According to r2SCAN meta-GGA, Ga₄Ni₄Ca₃ (I4̄3m) has a density ρ of 5.35 g/cc, an E_coh per atom of 3.80 eV/atom and a density of states at the Fermi level of 0.40 per eV per atom.

According to r²SCAN+rVV10, InTeI (Pmmn) has a frequency of the lowest-lying optical mode of 20 cm⁻¹ and a highest Γ-point phonon frequency including LO–TO splitting of 171 cm⁻¹.

At the r2SCAN meta-GGA level, SnCoZnSe₄ (I4̄2m) shows a largest altermagnetic band splitting of 0.38 eV, an average altermagnetic (AM) splitting of opposite-spin bands of 0.090 eV and an energy of the lowest non-altermagnetic order relative to the lowest altermagnetic order of 0.0 meV per magnetic atom.

At the HSE06 hybrid DFT level, SrSeO₃ (Pnma) shows a calculated direct gap Eg^dir of 5.42 eV.

At the crystal optics for second-harmonic generation (r²SCAN's bands, shifted to HSE06's gap) level, GaLaTeO₆ (P312) (wavelength: 1064) shows an optical anisotropy Δn (1064 nm) of 0.038 and a short-wavelength phase-matching limit of the SHG output of 436 nm.

At the PBEsol+DMFT at 600 K with a fixed double counting level, Ni₃Co₂Hf (R3m) (double counting: fixed, kelvin: 600) shows a DMFT magnetic-ion character of the band-edge states (lesser of the two edge values, 0 if there is no gap or a broad band defines it) of 0.0 % and a mean long-time local moment on cobalt in dynamical mean-field theory of 1.0 μ_B.

According to r2SCAN meta-GGA, TiZr₂GeO₈ (Cmmm) (remark: without LO-TO splitting) has a highest optical phonon frequency at Γ of 800 cm⁻¹.

According to GFN1-xTB (tight binding), cubic InP (F4̄3m) (+1% biaxial strain parallel to (111)) has a strain energy Es of 1.982 meV/atom and an average in-plane normal stress (+ tensile, − compressive) of 1.192 GPa.